Computed values

Hf-In-Tl compound HfIn2Tl [I-4m2] by optB88-vdW => volume of the unit cell (8 atoms) 185.9 Å³
Na11Ni5O16 [Cm] by r2SCAN+U => volume of the unit cell (64 atoms) 650.2 Å³
Mg3Y2ONSe3Br [P2_1/m] by r2SCAN+rVV10 => volume of the unit cell (22 atoms) 429.4 Å³
Ag-Cu-Co-Sn compound AgCuCoSn [Pmmm] by SG4 => volume of the unit cell (4 atoms) 57.98 Å³
Hf8B2As2Te5 [R-3m] by r2SCAN+rVV10 => volume of the unit cell (hexagonal axes, Z = 3) 1084 Å³, volume per atom 21.25 Å³
PdTlKCl3Br [Pm] by r2SCAN+SOC => volume of the unit cell (Z = 1) 217.3 Å³
Hf6FeTe2 (hafnium iron telluride) [P-62m] by r2SCAN => volume of the unit cell (Z = 1) 183.4 Å³
PrSmCl3 (praseodymium samarium chloride) [C2/m] by r2SCAN+rVV10 => volume of the unit cell (20 atoms) 563.4 Å³
diamond-cubic Ge [Fd-3m] by PBE => volume of the unit cell (8 atoms) 193.5 Å³
InGa4Sb5 [Imm2] by PBE => volume of the unit cell 625.2 Å³, number of formula units Z 2
Yb2Cr2C3 (ytterbium chromium carbide) [C2/m] by r2SCAN => volume of the unit cell 186.6 Å³, number of atoms in the cell 14, volume per atom 13.33 Å³
BaNiZnGe2 (barium nickel zinc germanide) [F222] by SevenNet-0 (machine-learned potential) => volume of the unit cell (Z = 4) 411.4 Å³
Ba2BiFeS5 (barium bismuth iron sulfide) [Pnma] by r2SCAN => volume of the unit cell (Z = 4) 977.8 Å³
PbB2GeO6 [R-3] by B3LYP => volume of the unit cell (hexagonal axes, Z = 3) 340.7 Å³
K4Cm2(CO3)3F4 [C2] by r2SCAN => volume of the unit cell 654.3 Å³, number of atoms in the cell 44, volume per atom 14.87 Å³
Cs2SrZn2S4 (cesium strontium zinc sulfide) [C2/m] by PBEsol => volume of the unit cell (Z = 2) 486.3 Å³